DFT results

Formula	Space group	Functional	Remark	Result
BaPd5Bi3	Cmcm	DFT-r2SCAN	-	magnetic moment per formula unit 0.00 μB
LuBiO4	P2/c	DFT-PBE	-	net magnetic moment 0.00 μB per formula unit
Sr8Ca7PdO16	Cmcm	DFT-r2SCAN	-	net magnetic moment 0.00 μB per formula unit
PuSbTe	P4/nmm	PBEsol+SOC	other calculations of this phase find no net moment	total spin moment 4.55 μB/formula unit